Calculated properties

Q: What does DFT (r2SCAN) give for Rh₃AuAl₄ [P4/mmm]?
A: The ρλ along the worst axis is 16.6 ×10⁻¹⁶ Ω m².

Q: What does DFT (r2SCAN) give for MnRh4Ga3 [Pmmm]?
A: The ρλ along the worst axis is 27.7 ×10⁻¹⁶ Ω m² and the charge-current spin polarization Pj is 21 %.

Task: estimate the DFT (r2SCAN) result for LaMg₃Al₈ [P3m1].
Answer: ρλ along the worst axis 29.3 ×10⁻¹⁶ Ω m²

Task: estimate the DFT (r2SCAN) result for Ba₅Sr₅In₂ [C2/m].
Answer: ρλ along the worst axis 58.9 ×10⁻¹⁶ Ω m² and charge-current spin polarization Pj 18 %

Task: estimate the DFT (r2SCAN) result for HfTi₂Ni₃PdAs₄ [Pm].
Answer: ρλ along the worst axis 130 ×10⁻¹⁶ Ω m²

Task: estimate the DFT (r2SCAN) result for CuGa₆ [Cmcm].
Answer: ρλ along the worst axis 12.0 ×10⁻¹⁶ Ω m²

Q: What does DFT (r2SCAN) give for La3PdGa3Ge2 [P-62m]?
A: The ρλ along the worst axis is 30.7 ×10⁻¹⁶ Ω m².

Task: estimate the DFT (r2SCAN) result for SrAg₆Al₄ [P6̄m2].
Answer: ρλ along the worst axis 15.6 ×10⁻¹⁶ Ω m²

Q: What does DFT (r2SCAN) give for HoZnSn₂ [P4/nmm]?
A: The ρλ along the worst axis is 23.0 ×10⁻¹⁶ Ω m².

Q: What does DFT (r2SCAN) give for Hf₂MnAl₃ [R3̄m]?
A: The ρλ along the worst axis is 30.6 ×10⁻¹⁶ Ω m².

Q: What does DFT (r2SCAN) give for ZrNbPd [P4/nmm]?
A: The ρλ along the worst axis is 14.9 ×10⁻¹⁶ Ω m².

Task: estimate the DFT (r2SCAN) result for V₈Fe [I4/mmm].
Answer: ρλ along the worst axis 9.86 ×10⁻¹⁶ Ω m² and charge-current spin polarization Pj 24 %

Q: What does DFT (r2SCAN) give for Sr₄MgPd [C2/c]?
A: The ρλ along the worst axis is 32.2 ×10⁻¹⁶ Ω m².

Q: What does DFT (r2SCAN) give for BaMg₉In₂ [I4₁/amd]?
A: The ρλ along the worst axis is 31.3 ×10⁻¹⁶ Ω m².

Task: estimate the DFT (r2SCAN) result for Co₄CuGa₁₁ [P2/m].
Answer: ρλ along the worst axis 71.6 ×10⁻¹⁶ Ω m² and charge-current spin polarization Pj 91 %

Q: What does DFT (r2SCAN) give for Ir [P63/mmc]?
A: The ρλ along the worst axis is 4.57 ×10⁻¹⁶ Ω m².

Q: What does DFT (r2SCAN) give for La3Co7Ni2 [R-3m]?
A: The ρλ along the worst axis is 157 ×10⁻¹⁶ Ω m² and the charge-current spin polarization Pj is 14 %.

Q: What does DFT (r2SCAN) give for BaLa₂In₂ [P4/mbm]?
A: The ρλ along the worst axis is 42.4 ×10⁻¹⁶ Ω m² and the charge-current spin polarization Pj is -1 %.

Q: What does DFT (r2SCAN) give for Pt₃AgP [C2/m]?
A: The ρλ along the worst axis is 21.3 ×10⁻¹⁶ Ω m².

Task: estimate the DFT (r2SCAN) result for CuP₂ [C2/c].
Answer: ρλ along the worst axis 31.8 ×10⁻¹⁶ Ω m²

Task: estimate the DFT (r2SCAN) result for La₃Ru₂In₂ [Pnma].
Answer: ρλ along the worst axis 85.8 ×10⁻¹⁶ Ω m²

Q: What does DFT (r2SCAN) give for Pd₁₂Bi₃Sb [P4/mmm]?
A: The ρλ along the worst axis is 14.0 ×10⁻¹⁶ Ω m².

Task: estimate the DFT (r2SCAN) result for Ni14GaAl [P4/mmm].
Answer: ρλ along the worst axis 11.4 ×10⁻¹⁶ Ω m² and charge-current spin polarization Pj 54 %

Q: What does DFT (r2SCAN) give for Zr₄GeC₂Sb [P6̄m2]?
A: The ρλ along the worst axis is 29.4 ×10⁻¹⁶ Ω m².